Computed values

cubic palladium monotelluride (PdTe) (Fm-3m, cubic) | DFT (r2SCAN) | density: 8.998 g/cm³ | mean distance to the nearest neighbour: 2.785 Å | lattice constant a: 5.569 Å | shortest distance from Pd to another atom: 2.785 Å; vs expt.: PdTe (kotulskite, nickeline type, P63/mmc): density = 9.18 g/cm³
tetragonal calcium tungsten oxide | r2SCAN+U | density: 6.13 g/cm³ | energy above competing phases: -127 meV/atom; vs expt.: density = 6.062 g/cm³ (scheelite)
orthorhombic Tb2Co2In (Cmmm, orthorhombic) | DFT (r2SCAN) | density: 8.69 g/cm³ | energy above competing phases: 4 meV/atom | states at Fermi level: 0.56 per eV per atom
orthorhombic K2CdBr2Cl2 (Ama2, orthorhombic) | r2SCAN+rVV10 | density: 3.15 g/cm³ | energy above competing phases: 55 meV/atom | cohesive energy: 2.96 eV/atom
a-Ge44Se38Te18 | r2SCAN+rVV10 (remark: a learned potential made the glass) | density: 4.89 g/cm³
a-Si0.5Al0.29Zr0.21O1.855 | r2SCAN+rVV10 (remark: a learned potential made the glass) | density: 3.16 g/cm³
amorphous Fe58B26Zr11Mo5 | DFT (r2SCAN) (remark: a learned potential made the glass) | density: 7.212 g/cm³ | formation energy: -0.046 eV/atom
monoclinic FePt2 (C2/m, monoclinic) | DFT (r2SCAN) | density: 17 g/cm³
2H-AuAlO2 (P63/mmc) | DFT (r2SCAN) | density: 9.549 g/cm³ | mean distance to the nearest neighbour: 1.969 Å | lattice constant a: 2.900 Å | lattice constant c: 12.23 Å | mean distance from the Au site to its 2 nearest neighbours: 2.115 Å
triclinic HgAlSi5As3 (P1, triclinic) | r2SCAN+rVV10 | density: 4.48 g/cm³ | energy above competing phases: 91 meV/atom | cohesive energy: 3.85 eV/atom
orthorhombic Mn3Fe3Ge2 (Pmmn, orthorhombic), 2 + 2 superlattice | DFT (PBEsol) (remark: doubtful) | density: 8.802 g/cm³ | mean distance to the nearest neighbour: 2.434 Å | lattice constant a: 3.985 Å | lattice constant b: 5.639 Å | lattice constant c: 8.020 Å | mean distance from Fe to its 8 nearest neighbours: 2.440 Å
thortveitite (Sc2Si2O7) (C2/m) | DFT (r2SCAN) | density: 3.39 g/cm³ | energy above competing phases: -31 meV/atom | cohesive energy: 6.83 eV/atom; vs expt.: density = 3.3 g/cm³ (thortveitite)
cubic Mn2Al3Si (Fd-3m, cubic) | DFT (r2SCAN) | density: 4.39 g/cm³
Cd2PbZnSe4 (I-42m) | hybrid DFT (HSE06) | density: 5.677 g/cm³ | mean distance to the nearest neighbour: 2.588 Å | lattice constant a: 6.304 Å | lattice constant c: 11.97 Å | mean distance from Cd to its 4 nearest neighbours: 2.677 Å
cubic Mn22SnB6 (Fm-3m, cubic) | DFT (r2SCAN) | density: 7.02 g/cm³ | energy above competing phases: 64 meV/atom | cohesive energy: 3.98 eV/atom | states at Fermi level: 0.48 per eV per atom
KCd2Hg2As3 (R-3m) | DFT (r2SCAN) | density: 6.827 g/cm³ | mean distance to the nearest neighbour: 2.777 Å | lattice constant a: 4.513 Å | lattice constant c: 36.81 Å | mean distance from the Hg site to its 3 nearest neighbours: 2.626 Å